Computed values

[r²SCAN] tetragonal Bi3C2Sc6 in No. 139: absorption of a small sphere in water (400 to 700 nm) = 9.9 μm²/μm³, absorption of a small sphere in water (700 to 1350 nm) = 5.4 μm²/μm³
[r²SCAN] tetragonal Ag6Ga2Sr in No. 123: absorption of a small sphere in water (400 to 700 nm) = 25 μm²/μm³, absorption of a small sphere in water (700 to 1350 nm) = 3.4 μm²/μm³
[r2SCAN+rVV10] triclinic Ag2AlSe4Te in No. 1: absorption of a small sphere in water (400 to 700 nm) = 10 μm²/μm³, absorption of a small sphere in water (700 to 1350 nm) = 5.8 μm²/μm³
[r²SCAN] tetragonal Ni2Ti5ZnZr2 in No. 127: absorption of a small sphere in water (400 to 700 nm) = 14 μm²/μm³, absorption of a small sphere in water (700 to 1350 nm) = 4.4 μm²/μm³